Calculated properties

At the DFT-r2SCAN level, tetragonal HfNNbZr$_2$ (space group No. 123) shows a mean net atomic charge of Hf from Bader analysis of 0.96 e, a mean net atomic charge of Zr from Bader analysis of 1.12 e, a mean net atomic charge of Nb from Bader analysis of -1.17 e and a mean net atomic charge of N from Bader analysis of -2.03 e.

At the DFT-r2SCAN level, triclinic Au$_6$CrZn$_2$ (space group No. 2) shows a mean net atomic charge of Cr from Bader analysis of 0.97 e, a mean net atomic charge of Au from Bader analysis of -0.37 e and a mean net atomic charge of Zn from Bader analysis of 0.64 e.

According to DFT-r2SCAN, monoclinic Al$_7$Cu$_4$Y$_3$ (space group No. 12) has a mean net atomic charge of Y from Bader analysis of 1.58 e, a mean net atomic charge of Cu from Bader analysis of -1.38 e and a mean net atomic charge of Al from Bader analysis of 0.11 e.

At the r2SCAN+U+rVV10 level, K₂CeCuCl₈ (space group P1̄, No. 2) shows a mean net atomic charge of K from Bader analysis of 0.87 e, a mean net atomic charge of Ce from Bader analysis of 2.22 e, a mean net atomic charge of Cu from Bader analysis of 1.01 e and a mean net atomic charge of Cl from Bader analysis of -0.62 e.

According to r2SCAN+rVV10, tetragonal Br$_5$Hg$_2$I$_4$Tl$_5$ (space group No. 140) has a mean net atomic charge of Tl from Bader analysis of 0.67 e, a mean net atomic charge of Hg from Bader analysis of 0.54 e, a mean net atomic charge of I from Bader analysis of -0.37 e and a mean net atomic charge of Br from Bader analysis of -0.59 e.

At the r2SCAN+rVV10 level, Ba2RhP (space group Amm2) shows a mean net atomic charge of Ba from Bader analysis of 1.13 e, a mean net atomic charge of Rh from Bader analysis of -0.99 e and a mean net atomic charge of P from Bader analysis of -1.27 e.

According to DFT-r2SCAN, tetragonal CaIn$_6$Ni$_4$ (space group No. 121) has a mean net atomic charge of Ca from Bader analysis of 1.36 e, a mean net atomic charge of Ni from Bader analysis of -0.55 e and a mean net atomic charge of In from Bader analysis of 0.14 e.

At the DFT-r2SCAN level, orthorhombic FeRu$_3$Ti$_4$ (space group No. 47) shows a mean net atomic charge of Ti from Bader analysis of 1.40 e, a mean net atomic charge of Fe from Bader analysis of -1.06 e and a mean net atomic charge of Ru from Bader analysis of -1.52 e.

At the r2SCAN+rVV10 level, C30H32N2O2S2Si2 (space group P-1) shows a mean net atomic charge of N from Bader analysis of -1.26 e, a mean net atomic charge of Si from Bader analysis of 2.96 e, a mean net atomic charge of C from Bader analysis of -0.10 e, a mean net atomic charge of O from Bader analysis of -1.16 e and a mean net atomic charge of S from Bader analysis of 0.32 e.

According to r2SCAN+U, triclinic Co$_3$O$_8$Te (space group No. 1) has a mean net atomic charge of Co from Bader analysis of 1.62 e, a mean net atomic charge of Te from Bader analysis of 3.46 e and a mean net atomic charge of O from Bader analysis of -1.04 e.

According to DFT-r2SCAN, rhombohedral Cu$_2$PdPt (space group No. 160) has a mean net atomic charge of Pd from Bader analysis of -0.22 e, a mean net atomic charge of Pt from Bader analysis of -0.33 e and a mean net atomic charge of Cu from Bader analysis of 0.27 e.

At the r2SCAN+rVV10 level, tetragonal Br$_4$K$_2$Pd (space group No. 123) shows a mean net atomic charge of K from Bader analysis of 0.85 e, a mean net atomic charge of Pd from Bader analysis of 0.44 e and a mean net atomic charge of Br from Bader analysis of -0.53 e.

According to DFT-r2SCAN, cubic AgGaScZn (space group No. 216) has a mean net atomic charge of Sc from Bader analysis of 1.42 e, a mean net atomic charge of Ag from Bader analysis of -0.57 e, a mean net atomic charge of Zn from Bader analysis of -0.31 e and a mean net atomic charge of Ga from Bader analysis of -0.55 e.

According to DFT-r2SCAN, monoclinic Ag$_3$SnSr$_3$ (space group No. 12) has a mean net atomic charge of Sr from Bader analysis of 1.35 e, a mean net atomic charge of Ag from Bader analysis of -1.02 e and a mean net atomic charge of Sn from Bader analysis of -1.00 e.

According to DFT-r2SCAN, Y3Ni4Sn2 (space group C2/m) has a mean net atomic charge of Y from Bader analysis of 1.62 e, a mean net atomic charge of Ni from Bader analysis of -0.90 e and a mean net atomic charge of Sn from Bader analysis of -0.63 e.

At the DFT-r2SCAN level, Rb3P6N11 (space group P4132) shows a mean net atomic charge of Rb from Bader analysis of 0.86 e, a mean net atomic charge of P from Bader analysis of 3.63 e and a mean net atomic charge of N from Bader analysis of -2.22 e.

At the DFT-r2SCAN level, orthorhombic Bi$_3$Cl$_4$LaO$_4$ (space group No. 38) shows a mean net atomic charge of La from Bader analysis of 2.16 e, a mean net atomic charge of Bi from Bader analysis of 1.94 e, a mean net atomic charge of O from Bader analysis of -1.26 e and a mean net atomic charge of Cl from Bader analysis of -0.73 e.

According to DFT-r2SCAN, orthorhombic HfRu$_2$Sc$_2$ (space group No. 65) has a mean net atomic charge of Sc from Bader analysis of 1.19 e, a mean net atomic charge of Hf from Bader analysis of 1.56 e and a mean net atomic charge of Ru from Bader analysis of -1.97 e.

At the DFT-r2SCAN level, monoclinic Ag$_6$O$_7$Si$_2$ (space group No. 13) shows a mean net atomic charge of Ag from Bader analysis of 0.61 e, a mean net atomic charge of Si from Bader analysis of 3.30 e and a mean net atomic charge of O from Bader analysis of -1.47 e.

According to DFT-r2SCAN, orthorhombic CaCuF$_6$K (space group No. 74) has a mean net atomic charge of K from Bader analysis of 0.92 e, a mean net atomic charge of Ca from Bader analysis of 1.70 e, a mean net atomic charge of Cu from Bader analysis of 1.75 e and a mean net atomic charge of F from Bader analysis of -0.73 e.

At the r2SCAN+rVV10 level, monoclinic AlAuBr$_5$ (space group No. 15) shows a mean net atomic charge of Au from Bader analysis of 0.47 e, a mean net atomic charge of Al from Bader analysis of 2.35 e and a mean net atomic charge of Br from Bader analysis of -0.56 e.

According to DFT-r2SCAN, RhPd6Pt (space group P4/mmm) has a mean net atomic charge of Rh from Bader analysis of 0.13 e, a mean net atomic charge of Pd from Bader analysis of 0.02 e and a mean net atomic charge of Pt from Bader analysis of -0.25 e.

At the DFT-r2SCAN level, monoclinic Ca$_2$N$_4$TaY (space group No. 10) shows a mean net atomic charge of Ca from Bader analysis of 1.43 e, a mean net atomic charge of Y from Bader analysis of 1.96 e, a mean net atomic charge of Ta from Bader analysis of 2.53 e and a mean net atomic charge of N from Bader analysis of -1.84 e.

At the DFT-r2SCAN level, hexagonal InSrZn (space group No. 194) shows a mean net atomic charge of Sr from Bader analysis of 1.35 e, a mean net atomic charge of Zn from Bader analysis of -0.56 e and a mean net atomic charge of In from Bader analysis of -0.79 e.

According to r2SCAN+U, cubic BiCuF$_6$ (space group No. 225) has a mean net atomic charge of Bi from Bader analysis of 2.43 e, a mean net atomic charge of Cu from Bader analysis of 1.75 e and a mean net atomic charge of F from Bader analysis of -0.70 e.

At the DFT-r2SCAN level, Sc3Hf3MnSb2 (space group P-62m) shows a mean net atomic charge of Sc from Bader analysis of 1.43 e, a mean net atomic charge of Hf from Bader analysis of 0.65 e, a mean net atomic charge of Mn from Bader analysis of -2.35 e and a mean net atomic charge of Sb from Bader analysis of -1.95 e.

According to DFT-r2SCAN, Mg6Cu6Zn (space group P6/mmm) has a mean net atomic charge of Mg from Bader analysis of 1.47 e, a mean net atomic charge of Cu from Bader analysis of -1.34 e and a mean net atomic charge of Zn from Bader analysis of -0.75 e.

At the DFT-r2SCAN level, cubic FeGa$_3$Sc (space group No. 221) shows a mean net atomic charge of Sc from Bader analysis of 1.46 e, a mean net atomic charge of Fe from Bader analysis of -0.27 e and a mean net atomic charge of Ga from Bader analysis of -0.40 e.

At the r2SCAN+U level, monoclinic FeLi$_4$Ni$_3$O$_{16}$P$_4$ (space group No. 6) shows a mean net atomic charge of Li from Bader analysis of 0.91 e, a mean net atomic charge of Ni from Bader analysis of 1.42 e, a mean net atomic charge of Fe from Bader analysis of 1.53 e, a mean net atomic charge of P from Bader analysis of 3.86 e and a mean net atomic charge of O from Bader analysis of -1.55 e.

According to r2SCAN+rVV10, tetragonal InSe$_4$Y$_8$ (space group No. 87) has a mean net atomic charge of Y from Bader analysis of 1.12 e, a mean net atomic charge of In from Bader analysis of -2.19 e and a mean net atomic charge of Se from Bader analysis of -1.69 e.

At the DFT-r2SCAN level, tetragonal As$_3$CuLa$_2$Ni$_4$ (space group No. 115) shows a mean net atomic charge of La from Bader analysis of 1.55 e, a mean net atomic charge of Ni from Bader analysis of -0.18 e, a mean net atomic charge of Cu from Bader analysis of -0.14 e and a mean net atomic charge of As from Bader analysis of -0.75 e.

At the r2SCAN+rVV10 level, triclinic C$_{10}$H$_8$Cl$_3$N$_3$OS (space group No. 2) shows a mean net atomic charge of C from Bader analysis of 0.38 e, a mean net atomic charge of H from Bader analysis of 0.04 e, a mean net atomic charge of O from Bader analysis of -1.12 e, a mean net atomic charge of N from Bader analysis of -1.34 e, a mean net atomic charge of S from Bader analysis of 1.55 e and a mean net atomic charge of Cl from Bader analysis of -0.19 e.